Calculated properties

DFT (r2SCAN) predicts that Nb2(PO4)3 (space group C2/c) has a D(E_F) of 0.16 per eV per atom.
r2SCAN+rVV10 predicts that Cu2GeS3(010) on a Si(110) substrate has a work of separation of 2.33 J m⁻², a minimum interfacial distance of 2.23 angstrom and an interface dipole of 0.216 eV.
DFT (PBEsol) gives InNPb (space group P4/nmm) a lowest optical phonon frequency at Γ (imaginary shown as negative) of -187.6 cm-1.
hybrid DFT (HSE06) predicts that AcIrO6Sc (space group P312) has a calculated min. direct gap of 2.21 eV.
DFT (r2SCAN) predicts that Hf3Tc2In (space group P4/mmm) has a plasma frequency of 3.82 eV, a r.m.s. Fermi speed of 4.69 ×10⁵ m/s, a ρ_0 × λ of 17.5 ×10⁻¹⁶ Ω m², a minimum unscreened plasma frequency of 2.61 eV, a maximum plasma frequency of 4.29 eV and a ρ × λ (best axis) of 13.8 ×10⁻¹⁶ Ω m².
DFT (r2SCAN) gives GeK4P4Si (space group I222) a lowest optical phonon frequency at Γ (imaginary shown as negative) of 80.24 cm-1, an ε_∞ (isotropic average) of 5.179 and a mean long-wavelength refractive index of 2.276.
MVS predicts that MoSe4Ta2Te2 (space group P3m1) (+4.5% biaxial strain in the (0001) plane) has a density of states within about 0.2 eV of the Fermi energy of 0.675 states/eV per atom.
r2SCAN with HSE06 band edges gives a Ga-on-Mg antisite (Ga_Mg) in F5GaMg (space group C2221) an emission FWHM at 300 K for hole capture in charge state -1 of 0.83 eV.